formula; symmetry; case; functional; remark; result
HfZr₂Fe₃; P4/mmm; -; DFT (r2SCAN); -; (ρλ)_max (worst transport axis) 29.7 ×10⁻¹⁶ Ω m²
amorphous P₁₃S₇₉Sb₈; -; -; r2SCAN+rVV10; a learned potential made the glass; "harmonic specific heat at 500 K 0.602 J g⁻¹ K⁻¹; harmonic specific heat at 600 K 0.612 J g⁻¹ K⁻¹"
AsS2; C2; -; GW (G0W0 from r2SCAN); -; "calculated smallest direct gap 3.05 eV; quasiparticle residue at the top of the valence band 0.75; Z factor at the conduction band edge 0.78; calculated E_gap with SO coupling 2.70 eV; calculated min. direct gap (incl. SOC) 3.03 eV"
CsScPuBr6; P312; -; r2SCAN+U; -; "electric field gradient Vzz at Cs -4.60 ×10²¹ V/m²; asymmetry parameter of the electric field gradient at Cs 0.06; magnitude of CQ(Cs) 0.381 MHz; Cs NQR frequency ν_NQR (highest line) 0.082 MHz; electric field gradient Vzz at Sc 1.92 ×10²¹ V/m²; asymmetry parameter of the electric field gradient at Sc 0.57"
ordered Sr₀.₅Ca₀.₅AuAl; P3̄m1; -; DFT (r2SCAN); -; N(EF) 0.54 per eV per atom
C₈H₇NO₂; P2₁; P = 0.5 GPa; G0W0+BSE; -; "exciton binding energy (lowest direct state) 2.369 eV; lowest bright exciton energy 3.693 eV"
Ca₃Al₂Te₆; R3; -; hybrid DFT (HSE06); -; calculated lowest direct band-gap energy E_dir 1.513 eV
C₁₀H₁₂N₂O₂S; P1̄; -; r2SCAN+rVV10 shifted to the HSE06 gap; -; "refractive index in the long-wavelength limit 1.74; ion-clamped dielectric constant 3.02; n at 589 nm 1.78; long-wavelength refractive-index anisotropy 0.161; optical anisotropy Δn (589 nm) 0.177; Abbe value 25"
Y₅Ni₂In₄; Pbam; -; DFT (r2SCAN); -; calculated energy band gap 0.00 eV
Zr₃Co₂Ir; Cmmm; -; DFT (r2SCAN); -; "real part ε1 of the complex permittivity for 633 nm light 6.8; imaginary part of the dielectric constant at a wavelength of 633 nm 18"
AgBi5Se8; F-43m; -; r2SCAN+rVV10 and r2SCAN; signs depend on the cell's orientation; d14 -1.7 pC/N
K₂MgMo₂O₈·2H₂O; P1̄; -; DFT (r2SCAN); -; "electron DOS effective mass 3.9 mₑ; electron effective density of states (Nc) at 300 K 2e+20 per cm³; spacing of the two lowest CBs 0.07 eV; mh 9.5 mₑ; valence-band density-of-states effective mass 12 mₑ; Nv at 300 K 1.1e+21 per cm³"